First-principles data

Compound	Space group	Functional	Result
CaCu3Al2	Cmmm	r2SCAN	3d orbital population per Cu atom (occupied states) 9.8; centre of gravity of the occupied Cu 3d states with respect to the Fermi energy -3.33 eV; 3p orbital population per Al atom (occupied states) 2.9; centre of gravity of the occupied Al 3p states with respect to the Fermi energy -3.06 eV
tetragonal FeSrGe	P4/nmm	r2SCAN	3d orbital population per Fe atom (occupied states) 6.7; centre of gravity of the occupied Fe 3d states with respect to the Fermi energy -2.61 eV; 4s orbital population per Ge atom (occupied states) 1.6; centre of gravity of the occupied Ge 4s states with respect to the Fermi energy -8.45 eV; 4p orbital population per Ge atom (occupied states) 3.9; centre of gravity of the occupied Ge 4p states with respect to the Fermi energy -2.19 eV
tetragonal OsCeSi₃	I4mm	r2SCAN	3p orbital population per Si atom (occupied states) 2.6; centre of gravity of the occupied Si 3p states with respect to the Fermi energy -3.77 eV
monoclinic C₁₇H₁₁IN₆	Cc	r2SCAN+rVV10	2p orbital population per C atom (occupied states) 2.6; band center ε_2p − E_VBM of occupied C states -5.93 eV; 1s orbital population per H atom (occupied states) 0.7; band center ε_1s − E_VBM of occupied H states -6.40 eV; 2p orbital population per N atom (occupied states) 3.3; band center ε_2p − E_VBM of occupied N states -4.69 eV
BiNiIO6	P-31c	r2SCAN	5p orbital population per I atom (occupied states) 1.4; band center ε_5p − E_VBM of occupied I states -7.29 eV; 2p orbital population per O atom (occupied states) 4.9; band center ε_2p − E_VBM of occupied O states -3.68 eV
orthorhombic AlGdO₃	Imma	r2SCAN	5d orbital population per Gd atom (occupied states) 1.2; band center ε_5d − E_VBM of occupied Gd states -2.65 eV; 4f orbital population per Gd atom (occupied states) 7.1; band center ε_4f − E_VBM of occupied Gd states -2.52 eV; 3p orbital population per Al atom (occupied states) 0.6; band center ε_3p − E_VBM of occupied Al states -3.90 eV
orthorhombic CuRhCo₂Zr₈	C222	r2SCAN	3d orbital population per Cu atom (occupied states) 9.6; centre of gravity of the occupied Cu 3d states with respect to the Fermi energy -3.82 eV
monoclinic C₁₄H₁₈BrF₂NO₃	P2₁	r2SCAN+rVV10	2p orbital population per C atom (occupied states) 2.7; band center ε_2p − E_VBM of occupied C states -4.69 eV; 1s orbital population per H atom (occupied states) 0.7; band center ε_1s − E_VBM of occupied H states -5.01 eV; 2p orbital population per O atom (occupied states) 4.5; band center ε_2p − E_VBM of occupied O states -3.42 eV
CoRhCuGe	F-43m	r2SCAN	4s orbital population per Ge atom (occupied states) 1.4; centre of gravity of the occupied Ge 4s states with respect to the Fermi energy -10.13 eV; 4p orbital population per Ge atom (occupied states) 3.0; centre of gravity of the occupied Ge 4p states with respect to the Fermi energy -4.80 eV
tetragonal InPt₂Mg₂Sc₅	P4/mbm	r2SCAN	5p orbital population per In atom (occupied states) 2.9; centre of gravity of the occupied In 5p states with respect to the Fermi energy -1.98 eV
monoclinic WV₂RbO₈	C2/m	r2SCAN+U	2p orbital population per O atom (occupied states) 4.8; centre of gravity of the occupied O 2p states with respect to the Fermi energy -4.73 eV
orthorhombic In₂Ru₂Y₅	Cmce	r2SCAN	5p orbital population per In atom (occupied states) 2.3; centre of gravity of the occupied In 5p states with respect to the Fermi energy -1.73 eV
monoclinic C₄H₆Cl₄N₂Zr	P2₁/c	r2SCAN+rVV10	1s orbital population per H atom (occupied states) 0.6; band center ε_1s − E_VBM of occupied H states -4.45 eV; 3p orbital population per Cl atom (occupied states) 5.4; band center ε_3p − E_VBM of occupied Cl states -1.02 eV
tetragonal SnPt₆Sc	P4/mmm	r2SCAN	5p orbital population per Sn atom (occupied states) 2.5; centre of gravity of the occupied Sn 5p states with respect to the Fermi energy -5.24 eV
orthorhombic Pt₂EuCeGe₄	Amm2	r2SCAN	4f orbital population per Eu atom (occupied states) 6.8; centre of gravity of the occupied Eu 4f states with respect to the Fermi energy -0.37 eV; 5d orbital population per Pt atom (occupied states) 8.9; centre of gravity of the occupied Pt 5d states with respect to the Fermi energy -4.17 eV; 4s orbital population per Ge atom (occupied states) 1.4; centre of gravity of the occupied Ge 4s states with respect to the Fermi energy -8.96 eV
tetragonal SnNi₄La₂Sb₃	P4̄m2	r2SCAN	5p orbital population per Sb atom (occupied states) 3.6; centre of gravity of the occupied Sb 5p states with respect to the Fermi energy -3.70 eV
Sr4Fe4O11	Cmmm	r2SCAN+U	3d orbital population per Fe atom (occupied states) 5.7; band center ε_3d − E_VBM of occupied Fe states -5.74 eV; 2p orbital population per O atom (occupied states) 5.2; band center ε_2p − E_VBM of occupied O states -2.53 eV
NaLi3Rh2O6	C2/m	r2SCAN	4d orbital population per Rh atom (occupied states) 7.0; centre of gravity of the occupied Rh 4d states with respect to the Fermi energy -3.44 eV; 2p orbital population per O atom (occupied states) 5.0; centre of gravity of the occupied O 2p states with respect to the Fermi energy -3.66 eV
rhombohedral TiNaSe₂	R3̄m	r2SCAN	3d orbital population per Ti atom (occupied states) 2.7; centre of gravity of the occupied Ti 3d states with respect to the Fermi energy -2.62 eV; 4p orbital population per Se atom (occupied states) 4.9; centre of gravity of the occupied Se 4p states with respect to the Fermi energy -3.63 eV
Sc2Ag	Pnma	r2SCAN	3d orbital population per Sc atom (occupied states) 1.9; centre of gravity of the occupied Sc 3d states with respect to the Fermi energy -1.14 eV; 4d orbital population per Ag atom (occupied states) 9.7; centre of gravity of the occupied Ag 4d states with respect to the Fermi energy -5.42 eV
orthorhombic BeZnI₄	I222	r2SCAN+rVV10	3d orbital population per Zn atom (occupied states) 10; band center ε_3d − E_VBM of occupied Zn states -6.20 eV; 5p orbital population per I atom (occupied states) 5.3; band center ε_5p − E_VBM of occupied I states -1.61 eV
rhombohedral Sn₂HgCa₄	R3̄m	r2SCAN	5d orbital population per Hg atom (occupied states) 10; centre of gravity of the occupied Hg 5d states with respect to the Fermi energy -7.95 eV; 5s orbital population per Sn atom (occupied states) 1.7; centre of gravity of the occupied Sn 5s states with respect to the Fermi energy -7.16 eV; 5p orbital population per Sn atom (occupied states) 4.4; centre of gravity of the occupied Sn 5p states with respect to the Fermi energy -1.63 eV
monoclinic Mo₃Ta₄Ti₄	C2/m	r2SCAN	3d orbital population per Ti atom (occupied states) 2.9; centre of gravity of the occupied Ti 3d states with respect to the Fermi energy -1.48 eV; 5d orbital population per Ta atom (occupied states) 4.0; centre of gravity of the occupied Ta 5d states with respect to the Fermi energy -1.95 eV; 4d orbital population per Mo atom (occupied states) 5.4; centre of gravity of the occupied Mo 4d states with respect to the Fermi energy -2.01 eV
LiMn(AsO4)(CO3)	P21	r2SCAN+U	3d orbital population per Mn atom (occupied states) 4.8; band center ε_3d − E_VBM of occupied Mn states -3.69 eV; 2p orbital population per C atom (occupied states) 1.4; band center ε_2p − E_VBM of occupied C states -5.38 eV; 4s orbital population per As atom (occupied states) 0.5; band center ε_4s − E_VBM of occupied As states -8.76 eV